Simulation summary

[r²SCAN] monoclinic Cd3PbSe3S (#8): mean nearest-neighbour (NN) distance of selenium for a coordination number of 4 = 2.732 Å, mean nearest-neighbour (NN) distance of sulfur for a coordination number of 4 = 2.637 Å
[HSE06] triclinic ordered CuIn0.5Al0.5Se0.5S1.5 (#1): mean nearest-neighbour (NN) distance of selenium for a coordination number of 4 = 2.475 Å